Crystal	Space group	Method	E_above_hull [meV per atom]	Atomization energy per atom [eV atom⁻¹]	D(E_F) [per eV per atom]	γ_band [mJ/(mol K²)]	ρ [g/cc]	Formation energy with SOC [eV atom⁻¹]
rhombohedral Al6 Ta7	R-3m, no. 166	r²SCAN	75	6.19	0.54	16.5	11.05	-0.258
orthorhombic Fe14 Ge1 Ir1	Cmmm, no. 65	r²SCAN	27	4.82	0.56	21.3	8.95	-0.049